With DFT (r2SCAN), we obtain for La2Rh4AlGe3 (P-4m2) an electron occupation of the 3p subshell per aluminum atom of 1.9, a centre of gravity of the occupied Al 3p states with respect to the Fermi energy of -3.42 eV, an electron occupation of the 4s subshell per germanium atom of 1.3, a centre of gravity of the occupied Ge 4s states with respect to the Fermi energy of -9.23 eV, an electron occupation of the 4p subshell per germanium atom of 2.7 and a centre of gravity of the occupied Ge 4p states with respect to the Fermi energy of -3.45 eV.
Calculations on Na<sub>2</sub>HgBr<sub>4</sub> (Cmmm) with DFT (PBEsol) (remark: without LO-TO splitting) yield an ω<sub>max</sub>(Γ) of 197 1/cm.
With r²SCAN with HSE06 band edges, we obtain for F-site O (O<sub>F</sub>) in silver tetrafluoroaurate (I4/mcm) (optimal growth conditions for forming the defect) a defect formation energy ΔH<sub>D</sub>,q (q = -1, E<sub>F</sub> = E<sub>V</sub>) of 3.41 eV.
Calculations on La<sub>2</sub>IrIn (P4/mmm) with DFT (r2SCAN) yield a (ρλ)_max (worst transport axis) of 28.6 ×10⁻¹⁶ Ω m².
Calculations on gallium oxide (Pbcn) (absolute temperature 600 K) with DFT (r2SCAN) yield a frequency below which phonons contribute 50% of κ<sub>L</sub> of 90 1/cm and a frequency below which phonons contribute 90% of κ<sub>L</sub> of 273 1/cm.
Calculations on free holes in GaZr<sub>2</sub>(PO<sub>4</sub>)<sub>3</sub> (R-3c) with HSE06 with spin–orbit coupling (remark: The holes are so heavy that they may hop rather than move in bands, which the calculation assumes) yield a S at carrier concentration 1e+18 cm⁻³ and T = 900 K of 768 μV K⁻¹, a S at carrier concentration 1e+19 cm⁻³ and T = 900 K of 569 μV K⁻¹, a S at carrier concentration 1e+20 cm⁻³ and T = 900 K of 370 μV K⁻¹ and a S at carrier concentration 1e+21 cm⁻³ and T = 900 K of 162 μV K⁻¹.
Calculations on amorphous Fe<sub>0.45</sub>B<sub>0.29</sub>W<sub>0.14</sub>Mn<sub>0.12</sub> alloy with DFT (r2SCAN) (remark: a learned potential made the glass; this method failed its lab check) yield a κ<sub>lat</sub> at T = 300 K of 0.65 W/(m·K).
With r²SCAN+rVV10, we obtain for Na<sub>2</sub>Hf(OH)<sub>6</sub> (R-3) a compression modulus of 37 GPa.
With r²SCAN+rVV10, we obtain for SmMgTl (P-62m) a crystal density of 8.09 g/cm³, an energy relative to competing phases of -125 meV atom⁻¹ and a density of states at the Fermi level of 0.10 per eV per atom.
Calculations on V<sub>2</sub>CrRh (P4/mmm) with r²SCAN with spin–orbit coupling yield a magnetization due to electron spin of 0.23 T.
With r²SCAN+rVV10, we obtain for C<sub>26</sub>H<sub>30</sub>O<sub>10</sub> (P-1) a ΔH<sub>f</sub> of -0.32 eV atom⁻¹.
Calculations on Ca<sub>4</sub>ZnSe<sub>5</sub> (R3m) with r²SCAN+rVV10 yield a ΔH<sub>f</sub> of -1.69 eV atom⁻¹.